Simulation summary

1. YNiZn4 (space group R3m), on the lattice of YPdZn4: hybrid DFT (HSE06) (remark: without LO-TO splitting) highest zone-center phonon frequency 239 cm-1
2. Hf2Rh3 (space group C2/m): DFT (r2SCAN) absorption of a small sphere in water (400 to 700 nm) 12 μm²/μm³, absorption of a small sphere in water (700 to 1350 nm) 4.5 μm²/μm³
3. La3Ga3Al (space group C2/m): DFT (r2SCAN) magnetisation 0.058 T, spin polarisation at Fermi level 25 %
4. CsHSO4 (space group P21/m): DFT (r2SCAN) gap slope with pressure 232 meV/GPa, calculated gap slope with log volume -4.32 eV, calculated least direct gap slope with log volume -4.32 eV, hydrostatic bulk modulus 18.6 GPa
5. Ba2SrAg2 (space group P4/mbm): DFT (r2SCAN) reflectance (450 nm) 47 %, reflectance (550 nm) 51 %, reflectance (633 nm) 64 %, reflectance (650 nm) 65 %
6. K2Pb2Ge2O7 (space group P-3), neutral O vacancy (2-fold site), 26-atom cell, from the pure elements: SevenNet-l3i5 (machine-learned potential) formation energy 3.73 eV
7. Li2AmO3 (space group Cmmm): DFT (r2SCAN) net magnetic moment 0.83 μB/atom
8. PbCu2(TeO3)2Cl2 (space group P2_1): DFT (r2SCAN) hole mass (at 9° from c) 22 m_e, hole mass (along b) 34 m_e, hole mass (at 9° from the normal to the bc plane) 48 m_e
9. Ba2CuZn2P3 (space group P6_3/mmc): DFT (r2SCAN) (remark: may be too low, without LO-TO splitting) highest phonon frequency 302 cm-1
10. junction between Zn0.5Cd0.5S0.875Se0.125 and ZnSe, coherently strained to (001)-oriented ZnSe: HSE06 with spin–orbit coupling electron barrier from the first layer into the second 0.417 eV, hole barrier from the first layer into the second -0.535 eV, calculated first layer's gap 2.44 eV, calculated second layer's gap 2.32 eV
11. W2CoIr9 (space group P4/mmm): r²SCAN with spin–orbit coupling magnetic anisotropy constant 1.17 MJ/m³, magnetic anisotropy energy 1.2 meV per magnetic atom
12. MnAl15W8O48 (space group C2): hybrid DFT (HSE06) calculated band gap 2.52 eV
13. Pb4SnSSe4 (space group I4/m), (100) surface, 19.1 Å film: hybrid DFT (HSE06) calculated smallest direct gap 1.211 eV
14. Ca2P2Se6 (space group P21/c): DFT (r2SCAN) calculated least direct gap 2.61 eV
15. Ti6FeS2 (space group P-62m): DFT (r2SCAN) formation energy -0.78 eV/atom
16. AgCuPS4 (space group I-4), -4.5% biaxial strain in the (001) plane: hybrid DFT (HSE06) density of states within about 0.2 eV of the Fermi level 0.695 states/eV per atom, energy relative to the unstrained cell 11.03 meV/atom, mean in-plane stress, positive in tension -1.491 GPa